Simulation summary

* Ag₂MoWTa₄ (#38): HSE06 density of states within about 0.2 eV of the Fermi level 0.604 states/eV per atom
* Mo2RhCu (Pmmm): r²SCAN density of states within about 0.2 eV of the Fermi level 0.657 states/eV per atom, mean Fermi velocity 4.559 10⁵ m/s, shear modulus (Hill average) 101.5 GPa, Young's modulus (Hill average) 268.7 GPa, Poisson's ratio (Hill average) 0.324, longitudinal speed of sound in a polycrystal 6.075 km/s
* Al₂Pd₃Y (#191): optB88-vdW density of states within about 0.2 eV of the Fermi level 0.532 states/eV per atom
* Mo₂Ti (#65), constrained to the TiNb₂ lattice: GGA-PBEsol density of states within about 0.2 eV of the Fermi level 1.254 states/eV per atom